crystal, symmetry, system, functional, remark, surface energy [J m⁻²]
trigonal SrLa₂Al₃O₉ (213̄1), P3̄m1, -, r2SCAN, -, 1.42
TmCoO3, Pnma, "(301) surface, no spin", r2SCAN+rVV10, may be polar, 2.33
cubic Li₄MgPd₆Ag₄Si₁₆ (211), F4̄3m, -, r2SCAN, -, 1.04
Y3CuSiS7, P63, (30-31) surface, r2SCAN, -, 0.75
tetragonal Sc₂Pd₂Ag (100), P4/mbm, film thickness 3.7 Å, HSE06, doubtful: it includes the strain energy of another functional's geometry, 1.44
full-Heusler MnPd₂Sn (110), -, film thickness 4.5 Å, r2SCAN, -, 1.08
orthorhombic MnIr₂ (010), Cmcm, -, r2SCAN, -, 2.05
monoclinic Cu₁₁Au₇Si₂ (112̄), Cm, -, r2SCAN, -, 1.24
tetragonal Sc₃RhAu₂ (101), P4/mmm, film thickness 9.4 Å, PBEsol, -, 1.64
cubic Laves phase CaPd₂ (111), -, -, r2SCAN, -, 1.23
Fe13Ir3, P4/mmm, (110) surface, r2SCAN, -, 2.54
orthorhombic HfMoSi (110), Pnma, -, r2SCAN+rVV10, -, 2.91
laurionite-type SrHOI (010), -, film thickness 10.5 Å, HSE12+SOC, doubtful: it includes the strain energy of another functional's geometry, 0.43
rhombohedral LaNi₂Ga (101̄0), R3̄m, film thickness 12.0 Å, r2SCAN, -, 1.58
tetragonal ordered Mg₀.₈Zn₀.₂Ag (110), P4/mmm, film thickness 4.6 Å, r2SCAN, -, 0.89
triclinic Rb₂Te₃O₇ (012̄), P1̄, -, r2SCAN, -, 0.20
tetragonal CeSiC₂ (101), I4̄2d, -, r2SCAN, -, 1.44
C8H8DyNO9, P-1, "(110) surface, ending in O over 3 H", r2SCAN+rVV10, -, 0.26
AgAl5Se8, P-42m, "(100) surface, ending in half a plane of AgAl2 over 2 Se", r2SCAN+rVV10, -, 0.51
tetragonal YCo₂B₂ (103), I4/mmm, spin-unpolarized, r2SCAN, -, 2.23
Mg5SiAs2, R-3m, (10-14) surface, r2SCAN, -, 0.59
MgGa2SnN4, I-42m, "(001) surface, ending in half a plane of Ga over 2 N", r2SCAN, -, 2.84
TaW2Co2NiB3, Pnma, "(021) surface, no spin", r2SCAN, -, 3.90
rhombohedral Cu₂Cd₃P₁₀ (101̄4), R3m, -, r2SCAN+rVV10, may be polar, 0.90